Sr$_2$GeTe$_2$S$_2$ (P2$_1$/m), at 300 K
functional: r²SCAN+rVV10
frequency at 50% cumulative lattice thermal conductivity for 100 nm grains: 38 cm-1
frequency at 90% cumulative lattice thermal conductivity for 100 nm grains: 128 cm-1

Zr4MoN4 (I4/m), -0.75% biaxial strain in the (001) plane
functional: r2SCAN
DOS within ~0.2 eV of E$_F$: 0.189 states/eV per atom
strain energy per atom: 2.820 meV atom⁻¹
⟨σ$_∥$⟩ (tension positive): -4.636 GPa

Y2IrO6 (P21/c), (10-2) surface, ending in O over O and Y
functional: r2SCAN
outward relaxation of surface O atoms relative to the slab center: -0.10 Å

PdZr$_2$Sb (P2$_1$/m)
functional: r2SCAN
total DOS at the Fermi energy calculated with SOC: 0.65 per eV per atom

KPb2BiCl8 (P2/m)
functional: r²SCAN+rVV10
conduction-band density-of-states effective mass: 1.7 mₑ
conduction band effective density of states N$_c$ at room temperature: 5.4e+19 cm^-3
spacing of the two lowest CBs: 0.04 eV
effective mass of holes: 1.0 mₑ
m*$_{DOS}$,h: 0.98 mₑ
effective valence band density of states (300 K): 2.4e+19 cm^-3

TlScVCl6 (P-31c)
functional: r²SCAN+U+rVV10
mean Tl Bader volume: 32.9 Å³
mean Sc Bader volume: 9.6 Å³
mean V Bader volume: 11.3 Å³
mean Cl Bader volume: 31.2 Å³

In$_4$PdZr$_5$ (P4/mmm)
functional: r2SCAN
DOS(E$_F$): 0.60 per eV per atom

CrMn$_3$NaTe$_5$ (Ama2)
functional: r2SCAN
bulk modulus B: 49 GPa